Within DFT (r2SCAN), ZrAuCu (11-20) (space group P-6m2) (t_film = 11.2 Å) is found to have a calculated band gap of 0.00 eV.

Cs2TlCl3 (space group Immm) (+1.5% biaxial strain in (001), no Poisson relaxation) was studied in DFT-PBEsol, where its calculated band gap equals 3.89 eV.

RhF4 (space group P21/c) was studied in hybrid DFT (HSE06), where its calculated band gap equals 1.80 eV.

A random alloy of GaP0.933N0.067 (space group P63mc) was studied in hybrid DFT (HSE06), where its calculated band gap equals 1.80 eV.

SrZnC2O6 (space group R-3) was studied in DD-RSH-CAM, where its calculated band gap equals 8.81 eV.

Cu2ZnGeS4 (space group Ama2) was studied in M06, where its calculated band gap equals 2.29 eV. As measured, Cu2ZnGeS4 (wurtz-stannite, Pmn21) has a band gap of 2.25 eV (direct).

Within AM05, CuAgZnSiSTe3 (space group P1) (biaxial ε_∥ = -1.6%, (001) plane) is found to have a calculated band gap of 0.37 eV.

Mg2HgSe2 (space group P3c1) was studied in hybrid DFT (HSE06), where its calculated band gap equals 1.13 eV.